Simulation summary

[DFT (r2SCAN)] NaHfTa6Bi (P4/nmm): cell volume V (Z = 2) = 378.7 Å³, volume per atom = 21.04 Å³
[DFT (PBE)] Ti (Fm-3m): cell volume V (4 atoms) = 69.22 Å³
[DFT (r2SCAN)] rhombohedral Au1 Cu1 Pd2 Sc4 (R-3m): cell volume V (hexagonal axes) = 433.2 Å³, number of atoms in the cell = 24
[DFT (LDA)] tetragonal ZrOS (P4/nmm): cell volume V (6 atoms) = 78.76 Å³
[DFT (r2SCAN)] CaCu5-type YCo5: cell volume V = 82.40 Å³, number of formula units Z = 1
[DFT (PBEsol)] orthorhombic ordered Ba0.75Ca0.25Te (Cmmm): cell volume V (16 atoms) = 627.3 Å³, volume per atom = 39.21 Å³
[r²SCAN+U] Pb8Fe3F24 (P-1): cell volume V = 510.3 Å³, number of atoms in the cell = 35
[DFT (r2SCAN)] Cu15Nb2V3Se20 (P-42m): cell volume V = 884.4 Å³, number of formula units Z = 1
[DFT (PBE)] tetragonal Al8 Cr4 Lu1 (I4/mmm): cell volume V = 398.3 Å³, number of atoms in the cell = 26
[vdW-DF3-opt2] C14 NbFe2: cell volume V = 150.8 Å³, number of atoms in the cell = 12, volume per atom = 12.57 Å³
[MACE-MPA-0 (machine-learned potential)] orthorhombic Si4 Ti1 W1 (F222): cell volume V = 328.2 Å³, number of formula units Z = 4
[DFT (r2SCAN)] orthorhombic Ba1 Cd1 F7 Sc1 (Cmcm): cell volume V (40 atoms) = 550.0 Å³, volume per atom = 13.75 Å³
[DFT (r2SCAN)] rhombohedral As1 Mn3 Se2 (R3m): cell volume V (hexagonal axes, Z = 3) = 346.5 Å³
[PET-OMat-S (machine-learned potential)] tetragonal As1 Co1 Nd1 O1 (P4/nmm): cell volume V (Z = 2) = 132.3 Å³
[rigid-ion Morse (force field)] melilite-type Ba2CoSi2O7: cell volume V = 377.1 Å³, number of atoms in the cell = 24
[PET-OMAD-S (machine-learned potential)] WMoO6 (P4mm): cell volume V (8 atoms) = 111.5 Å³
[DFT (r2SCAN)] orthorhombic Gd1 Ni1 (Cmcm): cell volume V (8 atoms) = 162.9 Å³
[PET-OMat-S+D3(BJ) (machine-learned potential)] orthorhombic K2 Pd1 S2 (Immm): cell volume V = 234.9 Å³, number of formula units Z = 2, volume per atom = 23.49 Å³
[DFT (r2SCAN)] NiGeAs4 (P21/c): cell volume V (12 atoms) = 216.0 Å³, volume per atom = 18.00 Å³
[PW91] CuAu-I ordered InGaAs2 (P-4m2): cell volume V = 106.2 Å³, number of formula units Z = 1
[DFT (r2SCAN)] orthorhombic Al8 Sr3 (Immm): cell volume V (22 atoms) = 548.7 Å³
[SevenNet-l3i5 (machine-learned potential)] hexagonal Co3 Ir3 W2 (P-6m2): cell volume V = 108.3 Å³, number of formula units Z = 1
[r²SCAN+rVV10] monoclinic B1 Co1 Te3 (C2/m): cell volume V (160 atoms) = 3520 Å³, volume per atom = 22.00 Å³
[rVV10] trigonal S2 Se3 Te3 Ti4 (P3m1): cell volume V = 287.9 Å³, number of atoms in the cell = 12
[DFT (r2SCAN)] tetragonal As2 Cd1 S2 Si1 Zn2 (P-4m2): cell volume V (Z = 1) = 175.2 Å³
[PET-OMat-S (machine-learned potential)] hexagonal B1 Ge1 In1 (P6_3/mmc): cell volume V (Z = 2) = 115.6 Å³
[DFT (r2SCAN)] orthorhombic Ti3 W5 (Cmmm): cell volume V = 253.2 Å³, number of atoms in the cell = 16, volume per atom = 15.83 Å³
[PET-OMat-S (machine-learned potential)] MnFe2Ni3 (Pmmm): cell volume V (Z = 1) = 68.35 Å³
[r²SCAN+D4] beta-GaSe (P6_3/mmc): cell volume V (8 atoms) = 197.6 Å³, volume per atom = 24.70 Å³
[DFT (r2SCAN)] orthorhombic As1 Cu1 Se1 Si1 (Pmn2_1): cell volume V = 165.0 Å³, number of formula units Z = 2, volume per atom = 20.63 Å³
[MS0] tetragonal Ca1 Se2 Y1 (P4/mmm): cell volume V = 99.76 Å³, number of formula units Z = 1
[DFT (r2SCAN)] tetragonal Ta1 Zr1 (P4/nmm): cell volume V (4 atoms) = 82.28 Å³